K<sub>3</sub>Ag<sub>2</sub>MgF<sub>9</sub> (space group P4/mmm) by DFT-r2SCAN -> density of states at the Fermi level 0.21 per eV per atom
CrCoNi<sub>14</sub> (space group Amm2) by DFT-r2SCAN -> density of states at the Fermi level 1.13 per eV per atom
Ti<sub>3</sub>MnAl<sub>2</sub> (space group Cmmm) by DFT-r2SCAN -> density of states at the Fermi level 0.47 per eV per atom
A15 Nb3Pb (space group Pm-3n) by DFT-r2SCAN -> density of states at the Fermi level 1.49 per eV per atom
CaTiIr<sub>2</sub> (space group P4/mmm) by DFT-r2SCAN -> density of states at the Fermi level 0.35 per eV per atom
Li<sub>2</sub>MgPd<sub>2</sub>In<sub>2</sub> (space group R-3m) by DFT-r2SCAN -> density of states at the Fermi level 0.28 per eV per atom
Mn<sub>4</sub>Pd<sub>4</sub>Pt<sub>5</sub> (space group I4/m) by DFT-r2SCAN -> density of states at the Fermi level 0.55 per eV per atom
Y<sub>2</sub>Pd<sub>3</sub>Al<sub>5</sub> (space group Cmc2<sub>1</sub>) by DFT-r2SCAN -> density of states at the Fermi level 0.39 per eV per atom
Ba<sub>3</sub>AlSn<sub>2</sub> (space group Pnma) by DFT-r2SCAN -> density of states at the Fermi level 0.19 per eV per atom
Sc<sub>5</sub>Ni<sub>2</sub>RhIn<sub>2</sub> (space group P4/mbm) by DFT-r2SCAN -> density of states at the Fermi level 0.63 per eV per atom
Pt2Al3 (space group P-3m1) by DFT-r2SCAN -> density of states at the Fermi level 0.17 per eV per atom
Ca<sub>6</sub>Ag<sub>3</sub>Si<sub>5</sub> (space group Cm) by DFT-r2SCAN -> density of states at the Fermi level 0.38 per eV per atom
LaCuAl (space group P-62m) by DFT-r2SCAN -> density of states at the Fermi level 0.51 per eV per atom
NaAuIn<sub>2</sub> (space group Cmcm) by DFT-r2SCAN -> density of states at the Fermi level 0.31 per eV per atom
Cr3MnRh12 (space group P4/mmm) by DFT-r2SCAN -> density of states at the Fermi level 1.05 per eV per atom
EuNiGe<sub>2</sub> (space group Cmcm) by DFT-r2SCAN -> density of states at the Fermi level 0.63 per eV per atom